Computed values

Crystal; Space group; System; Functional; Result
AgFe(SeO4)2; C2/m; -; r²SCAN+U and HSE06; total (electronic + ionic) dielectric constant 10.4
Na3Ca3IO8; R-3m; -; r2SCAN meta-GGA; "basal-plane hole effective mass 2.7 mₑ; m*h,∥c 20 mₑ"
Fe4Ge; P-1, no. 2; -; r2SCAN meta-GGA; net spin moment 2.07 μB/atom
Rb4Ge(P2S6)2; C2/c; -; r²SCAN+rVV10; energy separation between the two highest valence bands 0.00 eV
Sn3SSe5; R3, no. 146; +1.2% shear strain between [1-100] and [11-20]; r²SCAN+D3(BJ); minimum optical phonon frequency ω_min at the Γ point (imaginary modes negative) 64.13 cm-1
Sc2GeSe4; I4_1/amd, no. 141; Pb-on-Ge substitution (Pb_Ge), 1 in 4; r2SCAN meta-GGA; substitutional energy -0.81 eV
SrMgSbF; P4/nmm, no. 129; (101) facet, terminated by Sb over MgF, from the bulk band edges; HSE06 hybrid DFT; E_vac − E_CBM 3.44 eV
F-43m CdS(110) on Aea2 Si2CN4(100); -; -; r²SCAN+rVV10 with HSE06 band edges; "band offset VBM(CdS) − VBM(Si2CN4) 0.729 eV; band offset CBM(CdS) − CBM(Si2CN4) -2.93 eV"